trigonal TaMoSe3Te (space group P3m1) / DFT (LDA) (remark: doubtful) / total magnetic moment per formula unit 0.00 μB